First-principles data

[r²SCAN] MoCo2B4 (space group Immm), (001) surface, ending in Co over B: work function = 5.0 eV
[MVS] MgLaPd2Al (space group P4/nmm, #129), (100) surface plane, 8.5 Å slab: work function = 3.6 eV